First-principles data

We ran HSE06 on Ce₂(CN₂)NCl (Cmmm) and found that its calculated energy gap is 2.0 eV. When AuInO₂ (R-3m) is calculated with evGW0 from r2SCAN, the Eg^dir (evGW₀) is 2.85 eV. We ran HSE06 on CaTm₂Ge₄O₁₂ (P4/nbm) and found that its mass density is 5.69 g/cc and its energy above the lowest-energy combination of other phases is 28 meV/atom. We ran r²SCAN on migration of the vanadium interstitial in zircon-type ZrSiO₄ (I4₁/amd) (doubly positive, unpaired electrons: 3) and found that its [0 0 1] migration barrier is 1.05 eV and its upper-bound estimate of the three-dimensional migration energy barrier is 3.02 eV. We ran r2SCAN+rVV10 on Pnnm FeSe2(101) on Im-3 IrAs3(100) and found that its interfacial work of separation is 1.28 J/m^2, its d_min (film–substrate) is 2.31 Å and its interface dipole potential is -0.29 eV. When N incorporated on the S sublattice (NS) in SrCuScSe₂S (Cmcm) (in the growth that favours it most) is calculated with r2SCAN with HSE06 band edges, the formation energy at the VBM for charge state 0 is 3.00 eV and the formation energy at the VBM for charge state -1 is 3.02 eV. We ran r2SCAN+U on ZnMnFe4O8 (F-43m) (at 300 K) and found that its median mean free path of heat-carrying phonons is 140 nm, its median group speed of heat-conducting phonon modes is 3.5 km s⁻¹ and its median relaxation time of heat-carrying phonons is 34 ps. When Cs on Ba's site in rock-salt BaO (Fm-3m) is calculated with the study of a defect (r2SCAN, against HSE06's band edges, with one trapped carrier's self-interaction removed), the ΔEf of the defect at midgap under optimal growth conditions for its formation is -0.10 eV. We ran r2SCAN with spin–orbit coupling on electrons in Y(NO3)3 (P21/c) and found that its thermopower S with 1e+18 carriers/cm³ at 300 K is -632 μV K⁻¹, its thermopower S with 1e+19 carriers/cm³ at 300 K is -434 μV K⁻¹, its thermopower S with 1e+20 carriers/cm³ at 300 K is -237 μV K⁻¹ and its thermopower S with 1e+21 carriers/cm³ at 300 K is -60 μV K⁻¹. When ordered Mg₀.₇₅Zn₀.₂₅S (P-43m) is calculated with r²SCAN, the vib. free energy (50 K) is 44 meV/atom, the vib. free energy (100 K) is 42 meV/atom, the vib. free energy (200 K) is 29 meV/atom, the vib. free energy (298 K) is 6 meV/atom, the vib. free energy (600 K) is -104 meV/atom and the vib. free energy (1000 K) is -308 meV/atom. When electrons in Sc2O2S (P63/mmc) is calculated with HSE06 with spin–orbit coupling, the peak thermoelectric power factor per relaxation time at 300 K is 7.3 ×10¹⁰ W/(m K² s), the peak thermoelectric power factor per relaxation time at 600 K is 20 ×10¹⁰ W/(m K² s) and the peak thermoelectric power factor per relaxation time at 900 K is 34 ×10¹⁰ W/(m K² s). We ran r²SCAN on Ti2CSe (P63/mmc) and found that its mean atomic volume is 13 Å^3/atom.